Computed values

Q: What does dielectric-dependent PBE0 give for amorphous Sc0.6Zr0.4O1.24N0.31 on GaN (remark: a learned potential made the glass)?
A: The computed band gap of the dielectric is 4.323 eV.

Task: estimate the dielectric-dependent PBE0 result for amorphous Y0.6In0.4O1.5 on 4H-SiC (remark: a learned potential made the glass).
Answer: computed band gap of the dielectric 4.226 eV

Q: What does dielectric-dependent PBE0 give for amorphous Nb0.9Ga0.1O2.4 on GaN (remark: a learned potential made the glass)?
A: The computed band gap of the dielectric is 5.409 eV.

Q: What does dielectric-dependent PBE0 give for amorphous Mg0.6Ti0.4O1.4 on GaAs (remark: a learned potential made the glass; this method failed its lab check)?
A: The computed band gap of the dielectric is 5.850 eV.

Task: estimate the dielectric-dependent PBE0 result for amorphous Si0.9B0.1O1.95 on 3C-SiC (remark: a learned potential made the glass; this method failed its lab check).
Answer: computed band gap of the dielectric 10.020 eV

Task: estimate the dielectric-dependent PBE0 result for amorphous Dy0.7Al0.3O1.5 on 4H-SiC (remark: a learned potential made the glass; 4f levels left out).
Answer: computed band gap of the dielectric 6.028 eV

Q: What does dielectric-dependent PBE0 give for amorphous Hf2La2O7 on GaAs (remark: a learned potential made the glass; this method failed its lab check)?
A: The computed band gap of the dielectric is 5.764 eV.

Task: estimate the dielectric-dependent PBE0 result for amorphous Be0.7Si0.3O1.3 on GaN (remark: a learned potential made the glass).
Answer: computed band gap of the dielectric 8.556 eV